Crystal & Space group & System & Theory & Remark & Result & experiment \\
\hline
GaP3O9 & P21/c & - & r2SCAN shifted to the HSE06 gap & - & lowest photon energy with direct absorption coefficient α$_{dir}$ ≥ 1 μm⁻¹ 8.17 eV; calculated optical absorption onset relative to E$_{g}$ 0.75 eV; lowest photon energy with direct absorption coefficient α$_{dir}$ ≥ 10 μm⁻¹ 8.82 eV; 589 nm absorption coefficient due to k-conserving transitions 0.00 per μm; ideal solar cell efficiency η (thickness L = 0.5 μm, direct absorption) 0.0 % & - \\
Rb2MgTlSb2 & Ibam & - & r2SCAN+rVV10 & - & Tl 6s projected DOS at the Fermi level (states/eV per Tl atom) 0.20; Tl 6p projected DOS at the Fermi level (states/eV per Tl atom) 0.038; Sb 5s projected DOS at the Fermi level (states/eV per Sb atom) 0.004; Sb 5p projected DOS at the Fermi level (states/eV per Sb atom) 0.24 & - \\
BaErAgS3 & C2/m & - & DFT (r2SCAN) & - & m*$_{DOS}$ (electrons) 0.51 m0; conduction band effective density of states N$_{c}$ at room temperature 9.1e+18 cm⁻³; energy difference between the first and second conduction bands 0.64 eV; effective mass of holes 0.75 m0; hole DOS mass m$_{dh}$ 1.3 m0; effective density of states at the valence band edge at room temperature 3.5e+19 cm⁻³ & - \\
Bi2Cu(SeO3)4 & P21/c & - & DFT (r2SCAN) & - & conduction-band effective mass at 3° from the a axis 8.0 m0 & - \\
CuInTiS4 & Imma & - & r2SCAN+SOC & The undoped crystal's own electrons and holes change the coefficient by 10 μV/K or more up to 10¹⁹ per cm³ at 300 K, up to 10²⁰ at 600 K and up to 10²¹ at 900 K, and the second set's often at heavier doping and lower temperature too. Those values hang on the gap, and on giving electrons and holes the same relaxation time. r2SCAN can close a real gap. HSE06 gives these bands a gap of 0.58 eV & n$_{i}$ at room temperature 5.5e+18 cm⁻³; n$_{i}$ at 600 K 3.4e+19 cm⁻³; n$_{i}$ at 900 K 1.1e+20 cm⁻³ & - \\
GaI$_{3}$ & P2$_{1}$/c, monoclinic & - & r2SCAN+rVV10 & - & m*$_{DOS}$ (electrons) 4.0 m0; conduction band effective density of states N$_{c}$ at room temperature 2e+20 cm⁻³; energy difference between the first and second conduction bands 0.00 eV; effective mass of holes 2.2 m0; hole DOS mass m$_{dh}$ 7.4 m0; effective density of states at the valence band edge at room temperature 5.1e+20 cm⁻³ & - \\
HfZr$_{2}$Cu(110) slab & P4/mmm, tetragonal & d$_{slab}$ = 11.1 Å & HISS & - & calculated energy band gap 0.00 eV & - \\
LiBC$_{4}$As$_{4}$ & P$\bar{4}$3m, cubic & - & AK13 & - & hole effective mass (harmonic mean over directions) 3.652 m0 & - \\
KCrS$_{2}$ & R3m, rhombohedral & - & DFT-LDA & - & maximum local spin moment 3.297 μB & KCrS2 (R-3m): ordered moment 3.04 μB (for Cr, powder neutron diffraction) \\
CaYP$_{7}$O$_{20}$ & C2/c, monoclinic & - & DFT (r2SCAN) & - & effective mass of electrons 0.58 m0 & - \\
MgNb$_{2}$O$_{4}$(010) slab & Pnnm, orthorhombic & - & DFT (r2SCAN) & may be polar & surface energy per unit area 1.97 J/m^2 & - \\
Sc$_{5}$O$_{6}$ & C2/m, monoclinic & - & isotropic Eliashberg theory in r2SCAN & - & isotropic Eliashberg T$_{c}$ (r2SCAN) 5.9 K & - \\
ZrNbSe4 & P2/m & - & r2SCAN+rVV10 & - & optical absorption per unit volume of a small spherical particle in water between 400 and 700 nm 18 μm²/μm³; optical absorption per unit volume of a small spherical particle in water between 700 and 1350 nm 7.0 μm²/μm³ & - \\
Cu$_{2}$FeSnSe$_{4}$(110) slab & I$\bar{4}$2m, tetragonal & terminated by Se over 2 Cu, from the bulk band edges & DFT (r2SCAN) & - & VBM depth below vacuum 5.45 eV & - \\
Fe$_{7}$Ga$_{3}$ & C2/m, monoclinic & - & r2SCAN+SOC & - & magnetocrystalline anisotropy constant 0.94 MJ/m³; magnetocrystalline anisotropy (MCA) 0.10 meV per magnetic atom; anisotropy field 1.4 T; hardness parameter κ 0.65; upper bound on (BH)_max 560 kJ/m³; spin magnetization 1.68 T & - \\
Sb3O4Cl & P2/c & - & hybrid DFT (HSE06) & - & calculated energy band gap 3.92 eV & - \\
Cs$_{2}$KPa$_{2}$O$_{7}$ & I4/mmm, tetragonal & - & DFT (r2SCAN) & - & hyperbolic bandwidth 0.05 eV; mean imaginary part of the interband dielectric function from 800 to 2500 nm 3.6 & - \\
C$_{5}$H$_{12}$MgN$_{2}$O$_{9}$ & P$\bar{1}$, triclinic & - & r2SCAN+rVV10 & - & volume 8.6 Å³ per atom & - \\
RbCrCl3 & P-1 & - & r2SCAN+U+rVV10 & - & 4p-projected electron count per Rb site in the occupied bands 6.0; Rb 4p-band center vs. VBM (occupied states) -10.82 eV; 3d-projected electron count per Cr site in the occupied bands 4.6; Cr 3d-band center vs. VBM (occupied states) -2.05 eV; 3p-projected electron count per Cl site in the occupied bands 5.6; Cl 3p-band center vs. VBM (occupied states) -3.77 eV & - \\
dinickel germanide (100) [Pnma] deposited on dysprosium(10$\bar{1}$0) [P6$_{3}$/mmc] & - & - & r2SCAN+rVV10 & - & work of separation 3.28 J/m^2; shortest interatomic distance across the interface 2.45 Å; V$_{CPD}$ 1.38 eV & - \\
MgSb$_{2}$Te$_{4}$ & R$\bar{3}$m, rhombohedral & 300 K & r2SCAN+rVV10 & - & lattice thermal conductivity along the a axis 2.0 W/m-K; b-axis lattice thermal conductivity 2.0 W/m-K; κ$_{L}$ along c 0.69 W/m-K & - \\
SrAuIn & P$\bar{6}$2m, hexagonal & - & DFT (r2SCAN) & - & principal EFG component V$_{zz}$ at the Sr site 2.23 ×10²¹ V/m²; EFG asymmetry parameter η at the Sr site 0.95; Sr NQCC (absolute value) 16.4 MHz; highest Sr NQR frequency 2.53 MHz; principal EFG component V$_{zz}$ at the In site 2.01 ×10²¹ V/m²; EFG asymmetry parameter η at the In site 0.36 & - \\
TiSnO$_{4}$ & I4$_{1}$md, tetragonal & Cl$_\text{O}$ defect, crystallographic site 8b, atomic coordinates (0, 0.2, 0.24) & r2SCAN with HSE06 band edges & further charges may be stable & ZPL energy for hole capture by the 0 charge state 3.24 eV; relaxation energy for hole capture in charge state 0 0.78 eV; mean energy of the phonons coupled to hole capture by a centre of charge 0 74 meV; lower bound to the Huang-Rhys S factor for hole capture at a centre in charge state 0 10.5; classical barrier for nonradiative hole capture in charge state 0 1.95 eV; emission peak energy for radiative hole capture in charge state 0 2.46 eV & - \\
LaPtGeO & P4/nmm, tetragonal & - & DFT (r2SCAN) & - & density of states at the Fermi level with spin-orbit coupling 0.29 per eV per atom & - \\